First-principles data

Crystal; Symmetry; experimental value; Theory; Result
SrPd₂Ag₄; No. 139; -; r²SCAN; "energy above the ground-state hull 60 meV atom⁻¹; E_coh 3.30 eV/atom; total density of states (TDOS) at EF 0.31 per eV per atom; bare electronic specific heat coefficient γ 5.18 mJ/(mol K²); calculated density 9.05 g/cm³"
Y₆SiAs₂Te₃; No. 12; -; r2SCAN+rVV10; "energy above the ground-state hull 3 meV atom⁻¹; E_coh 5.35 eV/atom; total density of states (TDOS) at EF 0.33 per eV per atom; bare electronic specific heat coefficient γ 9.5 mJ/(mol K²); calculated density 5.65 g/cm³; formation enthalpy with spin-orbit coupling -1.633 eV/atom"
La3Ni2Sn3; Cmcm; -; r²SCAN; "energy above the ground-state hull 19 meV atom⁻¹; E_coh 4.56 eV/atom; total density of states (TDOS) at EF 0.42 per eV per atom; bare electronic specific heat coefficient γ 7.84 mJ/(mol K²); calculated density 7.34 g/cm³; formation enthalpy with spin-orbit coupling -0.704 eV/atom"
Ni₆ZnP₃; No. 36; -; r²SCAN; "energy above the ground-state hull 64 meV atom⁻¹; E_coh 4.37 eV/atom; total density of states (TDOS) at EF 0.36 per eV per atom; bare electronic specific heat coefficient γ 8.5 mJ/(mol K²); calculated density 7.17 g/cm³"
YPdAg₂; No. 63; -; r²SCAN; "energy above the ground-state hull 60 meV atom⁻¹; E_coh 3.92 eV/atom; total density of states (TDOS) at EF 0.38 per eV per atom; bare electronic specific heat coefficient γ 3.56 mJ/(mol K²); calculated density 8.53 g/cm³"
La8CuSi2; C2/m; -; r²SCAN; "energy above the ground-state hull 45 meV atom⁻¹; E_coh 4.38 eV/atom; total density of states (TDOS) at EF 0.95 per eV per atom; bare electronic specific heat coefficient γ 24.6 mJ/(mol K²); calculated density 6.20 g/cm³"
Ca₃Ga₈Al₃; No. 71; -; r²SCAN; "energy above the ground-state hull 47 meV atom⁻¹; E_coh 3.22 eV/atom; total density of states (TDOS) at EF 0.31 per eV per atom; bare electronic specific heat coefficient γ 10.2 mJ/(mol K²); calculated density 4.66 g/cm³"
V₄SnC₂S; No. 187; -; r²SCAN; "energy above the ground-state hull 83 meV atom⁻¹; E_coh 5.65 eV/atom; total density of states (TDOS) at EF 0.50 per eV per atom; bare electronic specific heat coefficient γ 9.52 mJ/(mol K²); calculated density 6.34 g/cm³; formation enthalpy with spin-orbit coupling -0.635 eV/atom"
AuZnBi; Cmcm; -; r2SCAN+rVV10; "energy above the ground-state hull 111 meV atom⁻¹; E_coh 2.72 eV/atom; total density of states (TDOS) at EF 0.28 per eV per atom; bare electronic specific heat coefficient γ 1.98 mJ/(mol K²); calculated density 11.82 g/cm³; formation enthalpy with spin-orbit coupling -0.043 eV/atom"
HfSi₂; No. 70; HfSi2 (C49, Cmcm): density = 8.03 g/cm³; r²SCAN; "energy above the ground-state hull 88 meV atom⁻¹; E_coh 5.72 eV/atom; total density of states (TDOS) at EF 0.29 per eV per atom; bare electronic specific heat coefficient γ 2.04 mJ/(mol K²); calculated density 8.12 g/cm³; formation enthalpy with spin-orbit coupling -0.485 eV/atom"
Sr2PdSb2; C2/m; -; r2SCAN+rVV10; "energy above the ground-state hull 37 meV atom⁻¹; E_coh 3.82 eV/atom; total density of states (TDOS) at EF 0.32 per eV per atom; bare electronic specific heat coefficient γ 3.70 mJ/(mol K²); calculated density 5.96 g/cm³; formation enthalpy with spin-orbit coupling -1.033 eV/atom"
Zr2N; P42/mnm; -; r²SCAN; "energy above the ground-state hull 0.0 meV atom⁻¹; E_coh 6.77 eV/atom; total density of states (TDOS) at EF 0.43 per eV per atom; bare electronic specific heat coefficient γ 3.06 mJ/(mol K²); calculated density 6.74 g/cm³"
RhPd₃Pt₈; No. 1; -; r²SCAN; "energy above the ground-state hull 13 meV atom⁻¹; E_coh 5.29 eV/atom; total density of states (TDOS) at EF 1.34 per eV per atom; bare electronic specific heat coefficient γ 38.0 mJ/(mol K²); calculated density 18.17 g/cm³; formation enthalpy with spin-orbit coupling -0.025 eV/atom"
AcS; No. 225; -; r2SCAN+rVV10; "energy above the ground-state hull 0.0 meV atom⁻¹; E_coh 5.79 eV/atom; total density of states (TDOS) at EF 0.53 per eV per atom; bare electronic specific heat coefficient γ 2.48 mJ/(mol K²); calculated density 7.68 g/cm³; formation enthalpy with spin-orbit coupling -2.320 eV/atom"
AcGa; No. 63; -; r²SCAN; "energy above the ground-state hull 0.0 meV atom⁻¹; E_coh 3.80 eV/atom; total density of states (TDOS) at EF 0.53 per eV per atom; bare electronic specific heat coefficient γ 2.48 mJ/(mol K²); calculated density 7.94 g/cm³; formation enthalpy with spin-orbit coupling -0.622 eV/atom"
Mg₂Ni₅B₂As; No. 127; -; r²SCAN; "energy above the ground-state hull 110 meV atom⁻¹; E_coh 4.51 eV/atom; total density of states (TDOS) at EF 0.46 per eV per atom; bare electronic specific heat coefficient γ 10.8 mJ/(mol K²); calculated density 6.61 g/cm³"
Ag₂SnTe₃; No. 44; -; r2SCAN+rVV10; "energy above the ground-state hull 41 meV atom⁻¹; E_coh 3.00 eV/atom; total density of states (TDOS) at EF 0.09 per eV per atom; bare electronic specific heat coefficient γ 1.26 mJ/(mol K²); calculated density 6.03 g/cm³; formation enthalpy with spin-orbit coupling -0.114 eV/atom"
Fe₂Pd₈Ag; No. 12; -; r²SCAN; "energy above the ground-state hull 20 meV atom⁻¹; E_coh 4.21 eV/atom; total density of states (TDOS) at EF 0.59 per eV per atom; bare electronic specific heat coefficient γ 15.4 mJ/(mol K²); calculated density 10.93 g/cm³"
Sc₂Pd₉Bi; No. 123; -; r²SCAN; "energy above the ground-state hull 0.0 meV atom⁻¹; E_coh 4.60 eV/atom; total density of states (TDOS) at EF 0.19 per eV per atom; bare electronic specific heat coefficient γ 5.4 mJ/(mol K²); calculated density 10.75 g/cm³; formation enthalpy with spin-orbit coupling -0.647 eV/atom"
Sr₂IrAu₃Ge₄; No. 115; -; r²SCAN; "energy above the ground-state hull 73 meV atom⁻¹; E_coh 4.14 eV/atom; total density of states (TDOS) at EF 0.48 per eV per atom; bare electronic specific heat coefficient γ 11.4 mJ/(mol K²); calculated density 9.96 g/cm³; formation enthalpy with spin-orbit coupling -0.506 eV/atom"
ScFeSi; No. 139; -; r²SCAN; "energy above the ground-state hull 39 meV atom⁻¹; E_coh 5.02 eV/atom; total density of states (TDOS) at EF 0.62 per eV per atom; bare electronic specific heat coefficient γ 4.41 mJ/(mol K²); calculated density 4.51 g/cm³"
Mn3Ni9Ga4; Pm-3m; -; r²SCAN; "energy above the ground-state hull 23 meV atom⁻¹; E_coh 4.27 eV/atom; total density of states (TDOS) at EF 0.61 per eV per atom; bare electronic specific heat coefficient γ 22.9 mJ/(mol K²); calculated density 8.56 g/cm³"
LaAuIn₂; No. 139; -; r²SCAN; "energy above the ground-state hull 59 meV atom⁻¹; E_coh 3.70 eV/atom; total density of states (TDOS) at EF 0.48 per eV per atom; bare electronic specific heat coefficient γ 4.52 mJ/(mol K²); calculated density 9.18 g/cm³; formation enthalpy with spin-orbit coupling -0.663 eV/atom"
V₆IrAl; No. 200; -; r²SCAN; "energy above the ground-state hull 30 meV atom⁻¹; E_coh 5.23 eV/atom; total density of states (TDOS) at EF 0.86 per eV per atom; bare electronic specific heat coefficient γ 16.24 mJ/(mol K²); calculated density 8.08 g/cm³; formation enthalpy with spin-orbit coupling -0.396 eV/atom"
MgPt₂B; No. 180; -; r²SCAN; "energy above the ground-state hull 52 meV atom⁻¹; E_coh 5.39 eV/atom; total density of states (TDOS) at EF 0.38 per eV per atom; bare electronic specific heat coefficient γ 3.60 mJ/(mol K²); calculated density 11.85 g/cm³; formation enthalpy with spin-orbit coupling -0.543 eV/atom"
Y3Cu4Sn4; Immm; -; r²SCAN; "energy above the ground-state hull 0.0 meV atom⁻¹; E_coh 4.29 eV/atom; total density of states (TDOS) at EF 0.19 per eV per atom; bare electronic specific heat coefficient γ 5.1 mJ/(mol K²); calculated density 7.31 g/cm³; formation enthalpy with spin-orbit coupling -0.568 eV/atom"
ZrTaSe₄; No. 12; -; r2SCAN+rVV10; "energy above the ground-state hull 39 meV atom⁻¹; E_coh 5.40 eV/atom; total density of states (TDOS) at EF 0.35 per eV per atom; bare electronic specific heat coefficient γ 4.98 mJ/(mol K²); calculated density 6.87 g/cm³; formation enthalpy with spin-orbit coupling -1.213 eV/atom"
Ca2Ir2Al3; C2/m; -; r²SCAN; "energy above the ground-state hull 4 meV atom⁻¹; E_coh 4.94 eV/atom; total density of states (TDOS) at EF 0.46 per eV per atom; bare electronic specific heat coefficient γ 7.56 mJ/(mol K²); calculated density 6.50 g/cm³; formation enthalpy with spin-orbit coupling -0.758 eV/atom"
K₃Tl₂O₄; No. 15; -; r²SCAN; "energy above the ground-state hull 90 meV atom⁻¹; E_coh 3.11 eV/atom; total density of states (TDOS) at EF 0.19 per eV per atom; bare electronic specific heat coefficient γ 4.05 mJ/(mol K²); calculated density 5.19 g/cm³; formation enthalpy with spin-orbit coupling -1.087 eV/atom"
Mg₂InSn; No. 123; -; r²SCAN; "energy above the ground-state hull 82 meV atom⁻¹; E_coh 2.38 eV/atom; total density of states (TDOS) at EF 0.37 per eV per atom; bare electronic specific heat coefficient γ 3.44 mJ/(mol K²); calculated density 5.08 g/cm³; formation enthalpy with spin-orbit coupling -0.114 eV/atom"
CaPd₂Zn₂; No. 139; -; r²SCAN; "energy above the ground-state hull 34 meV atom⁻¹; E_coh 3.25 eV/atom; total density of states (TDOS) at EF 0.33 per eV per atom; bare electronic specific heat coefficient γ 3.95 mJ/(mol K²); calculated density 6.89 g/cm³"
Y₃Rh₅Ga₂; No. 127; -; r²SCAN; "energy above the ground-state hull 31 meV atom⁻¹; E_coh 5.39 eV/atom; total density of states (TDOS) at EF 0.46 per eV per atom; bare electronic specific heat coefficient γ 10.8 mJ/(mol K²); calculated density 8.58 g/cm³"